HSE06 hybrid DFT gives AgAsS (space group Pnma, No. 62) a calculated smallest direct gap of 0.716 eV.

r2SCAN+SOC gives AgGa5Te8 (space group C2) (remark: The undoped crystal's own electrons and holes change the coefficient by 10 μV/K or more up to 10¹⁸ per cm³ at 300 K, up to 10¹⁹ at 600 K and up to 10²⁰ at 900 K, and the second set's often at heavier doping and lower temperature too. Those values, of which some even have their sign reversed, hang on the gap, and on giving electrons and holes the same relaxation time. r2SCAN usually makes a gap too narrow. HSE06 gives these bands a gap of 0.56 eV) a undoped conductivity over relaxation time (300 K) of 0.016 ×10¹⁸ per Ω m s, a undoped conductivity over relaxation time (600 K) of 0.35 ×10¹⁸ per Ω m s and a undoped conductivity over relaxation time (900 K) of 1.3 ×10¹⁸ per Ω m s.

r2SCAN meta-GGA gives GdHg (space group Pm-3m) (remark: metallic, and in good metals electrons carry most of the heat) a bulk over shear modulus of 2.70, a longitudinal sound speed of 2.98 km/s, a transverse sound speed of 1.48 km/s, a mean sound speed of 1.67 km/s, a Debye temperature of 168 K and a minimum lattice thermal conductivity of 0.38 W/(m K).

r2SCAN meta-GGA predicts that Mg2ZnN2 (space group R-3m, No. 166) (temperature: 300, grain: 20) has a lattice thermal conductivity in its best direction at 300 K by the Boltzmann equation in r2SCAN of 45.45 W/(m K), a mean lattice thermal conductivity with one isotope of each element at 300 K by the Boltzmann equation in r2SCAN of 42.92 W/(m K), a share of the heat-carrying phonons' scattering that is by four-phonon collisions at 300 K by the Boltzmann equation in r2SCAN of 5.2 %, a free path beyond which half of the heat is carried at 300 K by the Boltzmann equation in r2SCAN of 123.9 nm, a lattice thermal conductivity along a at 300 K by the Boltzmann equation in r2SCAN of 34.99 W/(m K) and a lattice thermal conductivity along b at 300 K by the Boltzmann equation in r2SCAN of 34.99 W/(m K).

HSE06 hybrid DFT predicts that Zn3Ta2O8(001) surface (space group C2/c, No. 15) (top layer a half-occupied layer of Zn, then O, O, Ta, 2 O, Zn, 2 O, Ta, O, O, 2 Zn and O, from the bulk band edges) has a surface electron affinity of 3.12 eV.

r2SCAN meta-GGA predicts that SrMg9Ag2 (space group I4_1/amd, No. 141) has an absorption of a small sphere in water (400 to 700 nm) of 13 μm²/μm³ and an absorption of a small sphere in water (700 to 1350 nm) of 2.8 μm²/μm³.

r2SCAN meta-GGA predicts that the vacancy–lithium complex (V(In)–Li(Zn)) in InGaZnO4 (space group P2/m, No. 10) (atomically ordered alloy) (remark: Li_Zn–v_In(-4) may not be converged; Li_Zn–v_In can rearrange into a lower defect) has a binding energy (positive if they attract) (Li_Zn(-1) + v_In(-3) → Li_Zn–v_In(-4)) of -1.05 eV.

r2SCAN meta-GGA predicts that Fe2CoGe (space group P4/mmm) (-0.5% biaxial strain in the (100) plane) has a lattice constant c of 3.739 Å, a density of 8.285 g/cm³, a mean distance to the nearest neighbour of 2.554 Å, a shortest distance from Fe to its first shell of neighbours of 2.554 Å, a longest distance from Fe to its first shell of neighbours of 2.606 Å and a strain normal to the (100) plane of 0.573 %.

r2SCAN shifted to the HSE06 gap predicts that α-CdP2O6 has an onset of direct absorption at 1 per μm of 6.62 eV, a calculated onset above band gap of 0.55 eV, an onset of direct absorption at 10 per μm of 7.63 eV, a direct absorption at 589 nm of 0.00 per μm and an efficiency of an ideal solar cell 0.5 μm thick by direct absorption of 0.0 %.

r2SCAN meta-GGA predicts that GeSi2N4 (space group Fd-3m, No. 227) has a formation energy of -0.80 eV/atom.

r2SCAN meta-GGA predicts that Y5Pd2Au (space group I4/mcm, No. 140) has a states at the Fermi level of 0.86 per eV per atom.

r2SCAN meta-GGA predicts that V6IrAl (space group Pm-3, No. 200) has a states at Fermi level with spin-orbit coupling of 0.85 per eV per atom and a cohesive energy with spin-orbit coupling of 5.12 eV/atom.